Task: estimate the HISS result for monoclinic Ca3La3As2PS3 (Cm).
Answer: calculated VBM–CBM gap 1.54 eV